Computed values

[r2SCAN + spin-orbit coupling] Ba3Sc2O6 (I4/mmm), holes: S at carrier concentration 1e+18 cm⁻³ and T = 300 K = 586 uV/K, S at carrier concentration 1e+19 cm⁻³ and T = 300 K = 388 uV/K, S at carrier concentration 1e+20 cm⁻³ and T = 300 K = 198 uV/K, S at carrier concentration 1e+21 cm⁻³ and T = 300 K = 78 uV/K
[DFT-PBEsol] Sr₂ThLi₂S₅ (C2/m): bulk elastic modulus = 51 GPa
[DFT-r2SCAN] ScCuZn (P-62m): reflectivity for light of wavelength 450 nm = 51 %, reflectivity for light of wavelength 550 nm = 62 %, reflectivity for light of wavelength 633 nm = 52 %, reflectivity for light of wavelength 650 nm = 50 %
[DFT-r2SCAN] La4Ge2Te (I-42d): La-site V_zz = -6.71 ×10²¹ V/m², asymmetry parameter η of the La EFG tensor = 0.42, absolute value of eQV_zz/h at the lanthanum nucleus = 33.4 MHz, highest pure quadrupole resonance frequency of lanthanum = 7.04 MHz, Ge-site V_zz = -5.10 ×10²¹ V/m², asymmetry parameter η of the Ge EFG tensor = 0.60